MnNbGaC (P-6m2) was studied in PET-OMat-S (machine-learned potential), where its volume of the unit cell equals 103.7 Å³, its number of formula units Z equals 2 and its volume per atom equals 12.97 Å³. Within PBEsol, Al4Se5S (Cm) (remark: doubtful: it relaxed to a cell whose proportions differ from the given one's by over 8%) is found to have a volume of the unit cell of 482.3 Å³, a number of formula units Z of 2 and a volume per atom of 24.11 Å³. Within PBE, In3P2As (P3m1) is found to have a volume of the unit cell (Z = 1) of 164.9 Å³. Within PBEsol, RbNa5As2 (Immm) is found to have a volume of the unit cell (16 atoms) of 500.9 Å³. TaP (I41md) was studied in r²SCAN+D3(BJ), where its volume of the unit cell equals 124.1 Å³, its number of formula units Z equals 4 and its volume per atom equals 15.52 Å³. LuAgPo2 (P3m1) was studied in HSE06, where its volume of the unit cell (4 atoms) equals 136.3 Å³. LaCuSi3 (Fmm2) was studied in HSE03, where its volume of the unit cell (20 atoms) equals 356.6 Å³. Within PET-MAD-S 1.6+D3(BJ) (machine-learned potential), Al3InP2AsSb (Pmm2) is found to have a volume of the unit cell of 192.9 Å³ and a number of formula units Z of 1.